Calculated properties

r²SCAN gives PaUSbN2 (I4mm) a nearest-neighbour Pa–N distance of 2.25 angstrom, a nearest-neighbour U–N distance of 2.31 angstrom and a nearest-neighbour U–Sb distance of 3.40 angstrom. r2SCAN+rVV10 predicts that TlCaAsCl6 (P312) has a nearest-neighbour As–Cl distance of 2.51 angstrom, a nearest-neighbour Ca–Cl distance of 2.72 angstrom and a nearest-neighbour Tl–Cl distance of 3.14 angstrom.